Q: What does r2SCAN+rVV10 give for the (1 1 0) surface plane of TiNiGe half-Heusler (thickness t = 11.9 Å)?
A: The surface energy is 2.64 J/m2.